Computed values

Within r2SCAN+rVV10, the (010) face of AgBi₅Nb₄O₁₈ (space group Cm, no. 8) (remark: from the mean of two faces 1.6 eV apart) is found to have an E_vac − E_CBM (semilocal DFT) of 3.21 eV and a VBM depth below vacuum (semi-local functional) of 5.60 eV. Within r2SCAN+rVV10, the (010) face of LiAgF₄ (space group C2/c, no. 15) is found to have an E_vac − E_CBM (semilocal DFT) of 7.36 eV and a VBM depth below vacuum (semi-local functional) of 9.07 eV.